cubic As1 Ir2 (Fm3̄m, no. 225); r²SCAN+rVV10; conventional cell volume 186.2 Å³; number of atoms in the cell 12; volume per atom 15.52 Å³
monoclinic Ag1 Fe2 Li1 O4 (P2/m, no. 10); PBE; volume of the conventional unit cell (8 atoms) 97.95 Å³; volume per atom 12.24 Å³
Zn5HgSSe5 (R3); PET-MAD-S 1.6 (machine-learned potential); cell volume (hexagonal axes, Z = 3) 836.9 Å³
monoclinic Ag2 Y8 Zn1 (C2/m, no. 12); r2SCAN; unit cell volume 614.5 Å³; number of atoms in the cell 22
rhombohedral Al1 Ga1 O3 (R3m, no. 160); PBEsol+D3; volume of the conventional unit cell (hexagonal axes, 15 atoms) 156.1 Å³; volume per atom 10.41 Å³
B2 YPd; r2SCAN; cell volume 42.88 Å³; number of atoms in the cell 2
rhombohedral Bi3 C6 N12 Y1 (R3, no. 146); r2SCAN; cell volume (hexagonal axes, 66 atoms) 1153 Å³
orthorhombic C2 Pt1 Sc4 (Cmcm, no. 63); r2SCAN; volume of the unit cell (28 atoms) 451.9 Å³
BaHgGe2O6 (P21/c); r2SCAN; unit-cell volume (40 atoms) 671.6 Å³; volume per atom 16.79 Å³
orthorhombic Cd3 Hg1 S4 (Amm2, no. 38); HSE06; unit-cell volume 431.9 Å³; number of formula units Z 2
rhombohedral ordered CoGe₀.₂₅Si₀.₇₅ (R3, no. 146); PBEsol; unit cell volume (hexagonal axes, 24 atoms) 261.4 Å³
cubic Ce1 Sn3 (Pm3̄m, no. 221); r2SCAN; conventional cell volume (Z = 1) 105.4 Å³; volume per atom 26.35 Å³